Formula, Symmetry, Case, Functional, Remark, Result
O4RhTa, No. 109, calculated at 300 K, r2SCAN, -, upper cut-off frequency enclosing 50% of the integrated spectral thermal conductivity κ(ω) for 100 nm grains 118 1/cm; upper cut-off frequency enclosing 90% of the integrated spectral thermal conductivity κ(ω) for 100 nm grains 263 1/cm
AlGa5P5Sb, No. 25, "neutral missing gallium atom (V_Ga) (site 2 of 5), 24-atom cell, chemical potentials of the pure elements", AM05, doubtful: it includes the strain energy of another functional's geometry, defect formation enthalpy ΔHf 4.18 eV
Fe4Hf5Ru, No. 123, -, r2SCAN, -, D(EF) 0.26 per eV per atom
Zn2SnGeP4, I-4, -, HSE06+SOC, -, intrinsic carrier concentration ni at T = 900 K 8.8e+14 cm^-3
BiSbSeTe2, P2/m, "+1.5% uniaxial strain along [010], other dimensions held", LDA, -, ΔE vs. the undeformed cell 1.730 meV/atom; uniaxial stress σ (positive in tension) 1.240 GPa
Cd2Hg, No. 139, -, r2SCAN, -, shear modulus 12.6 GPa; modulus of elasticity 34.9 GPa; ν 0.38; ρ 10.3 g/cc; incompressibility K 44.5 GPa; Ranganathan–Ostoja-Starzewski anisotropy index 6.3
S2SeSn2Te, No. 156, -, rVV10, -, V/N 26.8 Å3/atom
PdSe3Si, No. 12, -, r2SCAN+rVV10, -, avg. Bader charge (Pd) 0.19 e; avg. Bader charge (Si) 2.15 e; avg. Bader charge (Se) -0.78 e
Ba2MgPd2, No. 12, -, r2SCAN, -, ε2^inter(3 eV) 9.6; ε2^inter(5 eV) 3.1
La3AgSiSe7, P63, "Se on Si's site, in the growth that favours it most", r2SCAN with HSE06 band edges, -, formation energy with the Fermi level at midgap 1.58 eV
Fe2I8Mn, No. 12, -, r2SCAN+U+rVV10, -, avg. Bader charge (Mn) 1.21 e; avg. Bader charge (Fe) 1.13 e; avg. Bader charge (I) -0.43 e
Fe13Si2, No. 2, -, r2SCAN, -, site-projected magnetic moment of Si -0.13 μB
CaScSn, P4/nmm, -, r2SCAN, -, Sc-site μ_spin magnitude (incl. SOC) 0.51 μB; total spin moment (SOC included) 1.00 μB per formula unit
CoNi, No. 166, -, r2SCAN, -, energy width ΔE of the hyperbolic window 0.00 eV; avg. Im ε_inter for λ from 800 to 2500 nm 31
C8H12N6NiO6, P21/c, -, r2SCAN+rVV10 shifted to the HSE06 gap, -, zero-frequency electronic refractive index 1.61; high-frequency dielectric constant 2.59; refractive index at 589 nm 1.63; zero-frequency electronic birefringence Δn(0) 0.159; birefringence at a wavelength of 589 nm 0.167; Abbe number Vd 50
Cu3F12K4Mg, No. 65, -, r2SCAN, -, ΔHf -2.67 eV per atom